Crystal, Space group, Method, Result
Zn6PbS6Se, R3m, WC, "unit-cell volume (hexagonal axes, Z = 3) 912.1 Å³; volume per atom 21.72 Å³"
Al6TeSe2S3, P3m1, rev-vdW-DF2, unit-cell volume (12 atoms) 292.3 Å³
LaOs2, P63/mmc, DFT-PBE, unit-cell volume (12 atoms) 232.6 Å³
La2Co2S5, C2/m, r²SCAN+rVV10, unit-cell volume 865.8 Å³; number of atoms in the cell 36; volume per atom 24.05 Å³
hauerite (manganese disulfide), Pa-3, "r²SCAN, at 300 K with vibrations", unit-cell volume (Z = 4) 225.0 Å³
PmP2O6Br, P2_1, r²SCAN+rVV10, unit-cell volume 325.8 Å³; number of formula units Z 2
Si2Ge3C, Imm2, MACE-MPA-0 (machine-learned potential), unit-cell volume 212.3 Å³; number of atoms in the cell 12
Si7C, Pmm2, DFT-PBEsol, unit-cell volume (8 atoms) 137.1 Å³
lutetium tantalate, I4_1/a, SevenNet-0+D3(BJ) (machine-learned potential), unit-cell volume 282.8 Å³; number of formula units Z 4
TiMo3As4, Pm, DFT-r2SCAN, unit-cell volume (8 atoms) 131.8 Å³
MgV2Te4, C2/m, DFT-PBEsol, unit-cell volume (Z = 2) 344.4 Å³
Sn3Ti2Se7Te3, P3m1, r²SCAN+rVV10, unit-cell volume (Z = 1) 399.0 Å³
NbSe2Br2, P-1, DFT-PBE, unit-cell volume 309.6 Å³; number of atoms in the cell 10
LiAu2Sb2, I4/mmm, PET-MAD-S 1.6 (machine-learned potential), unit-cell volume 252.0 Å³; number of formula units Z 2
Ga2NP, P3m1, DFT-PBEsol, unit-cell volume 62.08 Å³; number of formula units Z 1
NbNiGa, F-43m, DFT-r2SCAN, unit-cell volume (Z = 4) 186.1 Å³; volume per atom 15.51 Å³
YNi2Sb2, P4/nmm, MACE-MPA-0 (machine-learned potential), unit-cell volume (10 atoms) 195.8 Å³
PdNi6Sn4, P3m1, DFT-PBEsol, unit-cell volume 162.7 Å³; number of formula units Z 1
Sc4MgAg, P4/mmm, DFT-r2SCAN, unit-cell volume (Z = 1) 137.2 Å³
Ba3Al2P4, Pnma, r²SCAN+rVV10, unit-cell volume 972.0 Å³; number of formula units Z 4
NaRuAlH6, F-43m, DFT-r2SCAN, unit-cell volume 275.4 Å³; number of atoms in the cell 36
MoTaTe4, P-6m2, DFT (LDA), unit-cell volume 146.9 Å³; number of atoms in the cell 6
Na2SO4, Cmcm, PET-MAD-S 1.6 (machine-learned potential), unit-cell volume 343.1 Å³; number of formula units Z 4; volume per atom 12.25 Å³
Ti4Ir2Si3Ge, Cm, DFT-r2SCAN, unit-cell volume 592.5 Å³; number of formula units Z 4; volume per atom 14.81 Å³
Mg3Sn7, C2/m, DFT-r2SCAN, unit-cell volume (Z = 2) 502.8 Å³
zinc blende magnesium selenide, -, DFT-PBEsol, unit-cell volume 209.2 Å³; number of atoms in the cell 8
Mn4Co3CuZn8, Fmmm, DFT-PBEsol, unit-cell volume (Z = 4) 787.1 Å³
Al3BAs2P2, Fmm2, DFT (LDA), unit-cell volume 595.1 Å³; number of formula units Z 4
PbBiInSe3, P3m1, DFT-r2SCAN, unit-cell volume 174.9 Å³; number of formula units Z 1; volume per atom 29.15 Å³
Zn3SnO, Pm-3m, DFT-HSE06, unit-cell volume (Z = 1) 79.37 Å³
MnIrCoPb, Imm2, DFT-PBEsol, unit-cell volume (8 atoms) 119.8 Å³; volume per atom 14.97 Å³
TiIrCuAl, F-43m, DFT-PBEsol, unit-cell volume 220.1 Å³; number of atoms in the cell 16